## Rb3ReO5 (P21/c)
r2SCAN meta-GGA results
cell volume: 794.5 Å³
number of atoms in the cell: 36

## barium strontium iron oxide (Ba₃SrFe₂O₉) (P3̄m1, no. 164)
DFT (PBEsol) results
unit cell volume: 203.5 Å³
number of atoms in the cell: 15

## titanium vanadium oxide (Ti₂V₄O₉) (P3̄c1, no. 165)
r2SCAN+U results
cell volume (30 atoms): 309.0 Å³
volume per atom: 10.30 Å³

## intermetallic Co₉PtNi₂ (P4/mmm, no. 123)
PET-OMat-S (machine-learned potential) results
volume of the unit cell: 135.4 Å³
number of formula units Z: 1

## Cs2SnH5F (I4mm)
SevenNet-0 (machine-learned potential) results
volume of the conventional unit cell: 360.7 Å³
number of formula units Z: 2

## yttrium scandium gold germanide (YScAu₂Ge₂) (P3m1, no. 156)
r2SCAN meta-GGA results
unit cell volume: 118.6 Å³
number of formula units Z: 1

## lawrencite (FeCl2) (R-3m)
HSE06+D3 results
remark: D3 may have made this false
unit-cell volume (hexagonal axes, Z = 3): 188.9 Å³

## calcium iodide (Fd3̄m, no. 227)
r2SCAN+rVV10 results
unit cell volume (48 atoms): 1963 Å³